Computed values

[r2SCAN meta-GGA] InGaBP3 (Imm2, #44): unit-cell volume (Z = 2) = 224.8 Å³
[GFN1-xTB (tight binding)] HfZrTi2S8 (Pm) (remark: doubtful: it relaxed to a cell whose proportions differ from the given one's by over 8%): unit-cell volume = 223.6 Å³, number of formula units Z = 1, volume per atom = 18.63 Å³
[DFT (PBEsol)] Ir4Ga3Ge (P4/mmm): unit-cell volume (8 atoms) = 111.4 Å³
[vdW-DF-cx] akimotoite (magnesium metasilicate) (R-3, #148): unit-cell volume (hexagonal axes, 30 atoms) = 267.3 Å³, volume per atom = 8.910 Å³
[r2SCAN meta-GGA] SrNi2Ge2 (I4/mmm, #139): unit-cell volume = 178.4 Å³, number of formula units Z = 2, volume per atom = 17.84 Å³
[r2SCAN meta-GGA] Hf4Zr3Ti3Rh2 (R-3m, #166): unit-cell volume (hexagonal axes, 36 atoms) = 703.3 Å³
[r2SCAN meta-GGA] CsCl-type ZrRh: unit-cell volume (Z = 1) = 35.38 Å³
[r2SCAN meta-GGA] LiN2 (P63/mmc, #194): unit-cell volume = 56.28 Å³, number of formula units Z = 2